First-principles data

r2SCAN gives a (011) slab of orthorhombic MnSi₂Zr in Immm (Si-terminated, with Mn beneath) a work function of 4.45 eV.

HSE06 predicts that a (001) slab of orthorhombic YZn₃ in Pnma (9.9 Å film) has a work function of 3.19 eV.

PBEsol predicts that the (010) surface of Bi3SbTe6 in P21/m (6.5 Å film) has a work function of 4.24 eV.

r2SCAN gives the (01-12) surface of Li2PtAl2 in P-3m1 a work function of 3.40 eV.

HSE06 predicts that a (110) slab of RhTa₄ (about 10 Å thick ({310} on the underlying cubic axes), with V for the outermost Ta) (remark: doubtful) has a work function of 3.94 eV.

HISS gives the (110) surface of ScV4Ru5 in P4/mmm (6.4 Å film) a work function of 4.67 eV.

r2SCAN gives a (112) slab of tetragonal Cu₂MgSi₂ in I4/mmm a work function of 4.67 eV.

r2SCAN gives the (001) surface of BaCu2P4 in Fddd (ending in 2 P over Cu) a work function of 5.03 eV.

r2SCAN predicts that a (110) slab of orthorhombic AlGeTa in Fdd2 has a work function of 4.44 eV.

MS-B86bl gives a (010) slab of orthorhombic Ba₃Cl₂Sn in Immm (9.9 Å film) a work function of 1.90 eV.

r2SCAN predicts that a (101̄1) slab of rhombohedral Ir₃S₈ in R3̄ (terminated by 2 S, with Ir beneath) has a work function of 5.54 eV.

r2SCAN predicts that a (101) slab of tetragonal Cu₂LaSi₂ in I4/mmm (La-terminated, with Cu beneath) has a work function of 1.88 eV.

HSE06 gives a (110) slab of monoclinic CMo₂N₃Nb₂ in P2/m (5.1 Å film) a work function of 3.65 eV.

r2SCAN predicts that a (010) slab of FeLiO₆Pb₂ (about 8 Å thick (on the ordered crystal's own axes)) (remark: not the ground state) has a work function of 5.20 eV.

r2SCAN gives a (010) slab of orthorhombic B₂CY in Pbam (B-terminated, with B and C beneath) a work function of 4.04 eV.

PBEsol predicts that the (110) surface of Ca3Pd2Au in P4/mmm (7.4 Å film) has a work function of 3.20 eV.